First-principles data

Formula	Symmetry	Method	Result
CrBiTe₂	R3̄m	PET-OMat-S (machine-learned potential)	conventional cell volume (hexagonal axes) 363.3 Å³; number of formula units Z 3; volume per atom 30.28 Å³
AgAlSiSe4	I-4	AM05	conventional cell volume (Z = 2) 339.7 Å³
KLaO$_{2}$	P4/nmm	r2SCAN+rVV10	conventional cell volume (Z = 2) 184.1 Å³; volume per atom 23.01 Å³
TiTaCu$_{2}$	Pmm2	PBE	conventional cell volume 60.24 Å³; number of formula units Z 1; volume per atom 15.06 Å³
HfSe	P$\bar{6}$m2	r2SCAN	conventional cell volume 38.66 Å³; number of atoms in the cell 2
Na2UF6	P321	HISS	conventional cell volume 115.3 Å³; number of formula units Z 1
GeBi$_{3}$SbTe$_{7}$	P3m1	rVV10	conventional cell volume (12 atoms) 412.3 Å³
InGaAl₂P₃As	Cm	r2SCAN	conventional cell volume 355.4 Å³; number of formula units Z 2
TaNbMo2As8	Cm	PBEsol	conventional cell volume (24 atoms) 411.7 Å³
PtSeTe	P3m1	PBEsol	conventional cell volume (3 atoms) 65.50 Å³; volume per atom 21.83 Å³
Y2Ge3Si2	C2/m	PBEsol	conventional cell volume 269.6 Å³; number of formula units Z 2
Zr$_{2}$TiAgC	P4/mmm	r2SCAN	conventional cell volume 86.55 Å³; number of atoms in the cell 5
La3Au2Al7	R-3m	r2SCAN	conventional cell volume (hexagonal axes) 756.7 Å³; number of atoms in the cell 36; volume per atom 21.02 Å³
In2GeS4	I-4m2	r2SCAN	conventional cell volume (14 atoms) 302.7 Å³; volume per atom 21.62 Å³
YAgCr$_{2}$O$_{8}$	I$\bar{4}$	r2SCAN+U	conventional cell volume 288.0 Å³; number of atoms in the cell 24
Cu$_{2}$ScAlO$_{4}$	P$\bar{3}$m1	PW91	conventional cell volume 93.15 Å³; number of atoms in the cell 8
scandium orthotantalate (ScTaO$_{4}$)	P$\bar{4}$m2	PBEsol	conventional cell volume 62.28 Å³; number of formula units Z 1
PtSe	R$\bar{3}$m	LDA	conventional cell volume (hexagonal axes, 12 atoms) 225.4 Å³
tripotassium vanadate (K$_{3}$VO$_{4}$)	P2$_{1}$3	r2SCAN+rVV10	conventional cell volume (32 atoms) 550.1 Å³
BaRh$_{2}$	Fd$\bar{3}$m	r2SCAN+SOC	conventional cell volume (24 atoms) 485.7 Å³
Hf$_{3}$SeS$_{2}$	Cmcm	PBEsol	conventional cell volume (Z = 4) 413.2 Å³; volume per atom 17.22 Å³
Sc$_{6}$O$_{5}$N	P$\bar{3}$m1	PBEsol	conventional cell volume 129.7 Å³; number of formula units Z 1; volume per atom 10.81 Å³
Gd$_{4}$Ni$_{3}$Ru$_{3}$Ga$_{2}$	C2/m	r2SCAN	conventional cell volume 408.7 Å³; number of atoms in the cell 24; volume per atom 17.03 Å³
Ga3BP3Sb	Pmm2	r2SCAN	conventional cell volume (8 atoms) 158.0 Å³; volume per atom 19.75 Å³
magnesium scandium selenide spinel	-	r2SCAN	conventional cell volume 1396 Å³; number of atoms in the cell 56; volume per atom 24.93 Å³
Ag$_{2}$MnPdCl$_{6}$	R3	r2SCAN+U	conventional cell volume (hexagonal axes, Z = 3) 659.7 Å³
Mg$_{2}$AuInS$_{4}$	Cm	HSE06	conventional cell volume 377.3 Å³; number of atoms in the cell 16; volume per atom 23.58 Å³
D023 HfAl3	I4/mmm	r2SCAN+rVV10	conventional cell volume (16 atoms) 268.2 Å³; volume per atom 16.76 Å³
defect chalcopyrite zinc indium telluride	-	PBE+D3	conventional cell volume (Z = 2) 472.1 Å³
CsRbK$_{2}$PdPtTe$_{4}$	P1	r2SCAN	conventional cell volume (Z = 1) 352.4 Å³
La2Rh2Zn	C2/c	PBEsol	conventional cell volume (20 atoms) 424.1 Å³; volume per atom 21.20 Å³
Cs$_{3}$Au$_{2}$Br	P4/mmm	PBEsol	conventional cell volume (6 atoms) 220.5 Å³